Simulation summary

We ran r²SCAN+SOC on tetragonal PuCu₂Si₂ (I4/mmm, #139) and found that its total magnetic moment is 0.00 μB per formula unit.
When monoclinic Cu₃TiO₄ (P2₁/c, #14) is calculated with r²SCAN+U, the magnetic moment per formula unit is 0.00 μB.